With PBEsol, we obtain for Ca6Bi2O [Fm-3m] a VRH Poisson's ratio of 0.274, a polycrystalline longitudinal sound velocity of 3.678 km/s, a polycrystalline transverse sound velocity of 2.053 km/s and a θD from elastic constants of 227.7 K. Calculations on cubic Li-Mo-Os-In compound LiMoOsIn [#216] with HSE12s yield a VRH Poisson's ratio of 0.383, a polycrystalline longitudinal sound velocity of 4.822 km/s, a polycrystalline transverse sound velocity of 2.102 km/s and a θD from elastic constants of 287.0 K. Calculations on MgInF6 [Fm-3m] with LDA yield a VRH Poisson's ratio of 0.367. Calculations on cubic W-V compound WV₂ [#227] with PBEsol yield a VRH Poisson's ratio of 0.325, a polycrystalline longitudinal sound velocity of 5.810 km/s, a polycrystalline transverse sound velocity of 2.959 km/s and a θD from elastic constants of 411.3 K. With vdW-DF3-opt2, we obtain for cubic AgInC₄N₄ [#215] a VRH Poisson's ratio of 0.488, a polycrystalline longitudinal sound velocity of 3.876 km/s, a polycrystalline transverse sound velocity of 0.582 km/s and a θD from elastic constants of 66.96 K.